Computed values

| formula | space group | theory | calculated difference between the minimum direct gap and the fundamental gap with the optimally tuned hybrid functional [eV] |
|---|---|---|---|
| Al2Mg2Se3Te2 | P-3m1, #164 | an optimally tuned hybrid (PBE-based, with a spin-orbit correction) | 0.52 |